DFT results

Ba6P3O in Cmc21
functional: r2SCAN+rVV10
zz component of the O electric-field-gradient tensor in its principal axis system: -0.98 ×10²¹ V/m²
quadrupole asymmetry parameter for oxygen: 0.02
magnitude of e²qQ/h at the O site: 0.604 MHz
O NQR frequency ν_NQR (highest line): 0.181 MHz

RhIrZn2 intermetallic in Cm
functional: DFT-r2SCAN
zz component of the Rh electric-field-gradient tensor in its principal axis system: 2.78 ×10²¹ V/m²

Ag2CaSiTe4 in I222
functional: r2SCAN+rVV10
zz component of the Si electric-field-gradient tensor in its principal axis system: 0.61 ×10²¹ V/m²
quadrupole asymmetry parameter for silicon: 0.53
zz component of the Te electric-field-gradient tensor in its principal axis system: 40.3 ×10²¹ V/m²
quadrupole asymmetry parameter for tellurium: 0.53

RbNaZn2Sb2 in P-3m1
functional: r2SCAN+rVV10
zz component of the Sb electric-field-gradient tensor in its principal axis system: -11.5 ×10²¹ V/m²
quadrupole asymmetry parameter for antimony: 0.00
magnitude of e²qQ/h at the Sb site: 151 MHz
Sb NQR frequency ν_NQR (highest line): 45.4 MHz

C20H18N2O8 in P-1
functional: r2SCAN+rVV10
zz component of the N electric-field-gradient tensor in its principal axis system: 2.15 ×10²¹ V/m²
quadrupole asymmetry parameter for nitrogen: 0.71
magnitude of e²qQ/h at the N site: 1.06 MHz
N NQR frequency ν_NQR (highest line): 0.983 MHz

Cs2CrPu2Se6 (cesium chromium plutonium selenide) in C2/m
functional: r2SCAN+rVV10
zz component of the Cs electric-field-gradient tensor in its principal axis system: -12.8 ×10²¹ V/m²
quadrupole asymmetry parameter for cesium: 0.19
magnitude of e²qQ/h at the Cs site: 1.06 MHz
Cs NQR frequency ν_NQR (highest line): 0.227 MHz
zz component of the Cr electric-field-gradient tensor in its principal axis system: -0.97 ×10²¹ V/m²
quadrupole asymmetry parameter for chromium: 0.96

K4BrCl3 in Cmmm
functional: r2SCAN+rVV10
zz component of the Br electric-field-gradient tensor in its principal axis system: -0.63 ×10²¹ V/m²
quadrupole asymmetry parameter for bromine: 0.96
magnitude of e²qQ/h at the Br site: 4.72 MHz
Br NQR frequency ν_NQR (highest line): 2.70 MHz

Sc2HfCo intermetallic in Cmcm
functional: DFT-r2SCAN
zz component of the Sc electric-field-gradient tensor in its principal axis system: -2.55 ×10²¹ V/m²
quadrupole asymmetry parameter for scandium: 0.04
magnitude of e²qQ/h at the Sc site: 13.6 MHz
Sc NQR frequency ν_NQR (highest line): 2.91 MHz
zz component of the Hf electric-field-gradient tensor in its principal axis system: -14.6 ×10²¹ V/m²
quadrupole asymmetry parameter for hafnium: 0.53

AuGeP in C2
functional: DFT-r2SCAN
zz component of the Ge electric-field-gradient tensor in its principal axis system: 5.33 ×10²¹ V/m²
quadrupole asymmetry parameter for germanium: 0.06
magnitude of e²qQ/h at the Ge site: 25.3 MHz
Ge NQR frequency ν_NQR (highest line): 4.21 MHz
zz component of the P electric-field-gradient tensor in its principal axis system: 4.32 ×10²¹ V/m²
quadrupole asymmetry parameter for phosphorus: 0.40

LaFeSi (lanthanum iron silicide) in P4/nmm
functional: DFT-r2SCAN
zz component of the Si electric-field-gradient tensor in its principal axis system: 0.95 ×10²¹ V/m²
quadrupole asymmetry parameter for silicon: 0.10

C10H6Cl6HgN2 in P-4b2
functional: r2SCAN+rVV10
zz component of the N electric-field-gradient tensor in its principal axis system: -6.58 ×10²¹ V/m²
quadrupole asymmetry parameter for nitrogen: 0.23
magnitude of e²qQ/h at the N site: 3.25 MHz
N NQR frequency ν_NQR (highest line): 2.62 MHz

Mo6GeSi in Pm-3
functional: DFT-r2SCAN
zz component of the Mo electric-field-gradient tensor in its principal axis system: 3.84 ×10²¹ V/m²
quadrupole asymmetry parameter for molybdenum: 0.45
magnitude of e²qQ/h at the Mo site: 2.04 MHz
Mo NQR frequency ν_NQR (highest line): 0.591 MHz
zz component of the Ge electric-field-gradient tensor in its principal axis system: 0.00 ×10²¹ V/m²
zz component of the Si electric-field-gradient tensor in its principal axis system: 0.00 ×10²¹ V/m²

SrCaMg2Au4 intermetallic in R-3m
functional: DFT-r2SCAN
zz component of the Sr electric-field-gradient tensor in its principal axis system: -4.31 ×10²¹ V/m²
quadrupole asymmetry parameter for strontium: 0.00
magnitude of e²qQ/h at the Sr site: 31.8 MHz
Sr NQR frequency ν_NQR (highest line): 5.29 MHz
zz component of the Ca electric-field-gradient tensor in its principal axis system: -1.71 ×10²¹ V/m²
quadrupole asymmetry parameter for calcium: 0.00

CsAmS2 (cesium americium sulfide) in R-3m
functional: r2SCAN+rVV10
zz component of the Cs electric-field-gradient tensor in its principal axis system: -15.9 ×10²¹ V/m²
quadrupole asymmetry parameter for cesium: 0.00
magnitude of e²qQ/h at the Cs site: 1.32 MHz
Cs NQR frequency ν_NQR (highest line): 0.283 MHz
zz component of the S electric-field-gradient tensor in its principal axis system: 1.01 ×10²¹ V/m²
quadrupole asymmetry parameter for sulfur: 0.00

La2Ag2In intermetallic in P4/mbm
functional: DFT-r2SCAN
zz component of the In electric-field-gradient tensor in its principal axis system: 7.29 ×10²¹ V/m²
quadrupole asymmetry parameter for indium: 0.00
magnitude of e²qQ/h at the In site: 136 MHz
In NQR frequency ν_NQR (highest line): 22.7 MHz

LaScZrIr2 intermetallic in I-4m2
functional: DFT-r2SCAN
zz component of the La electric-field-gradient tensor in its principal axis system: 6.38 ×10²¹ V/m²
quadrupole asymmetry parameter for lanthanum: 0.00
magnitude of e²qQ/h at the La site: 31.8 MHz
La NQR frequency ν_NQR (highest line): 6.81 MHz
zz component of the Sc electric-field-gradient tensor in its principal axis system: 2.35 ×10²¹ V/m²
quadrupole asymmetry parameter for scandium: 0.00